Computed values

When Al3InS2Se4 (P1) is calculated with DFT-LDA, the electron band mass is 0.20 m_e. When α-aluminum oxide (R-3c) is calculated with HSE06 hybrid DFT, the calculated smallest direct band-gap energy Eg,dir is 8.16 eV. As measured, it has a band gap of 8.7 eV (α, single crystal). We ran r2SCAN+rVV10 with HSE06 band edges on Fm-3m Au(110) on Cmcm BaZnOS(011), fit 3 (remark: this method failed a lab check: a barrier's change between two metals on one substrate) and found that its n-type Schottky barrier is 2.05 eV and its p-type Schottky barrier is 1.33 eV. When YHfCu (Cmcm) is calculated with r2SCAN meta-GGA, the 11 component of the elastic stiffness tensor in Voigt notation is 131 GPa, the 12 component of the elastic stiffness tensor in Voigt notation is 47.8 GPa, the 13 component of the elastic stiffness tensor in Voigt notation is 62.8 GPa, the 22 component of the elastic stiffness tensor in Voigt notation is 152 GPa, the 23 component of the elastic stiffness tensor in Voigt notation is 49.4 GPa and the 33 component of the elastic stiffness tensor in Voigt notation is 151 GPa.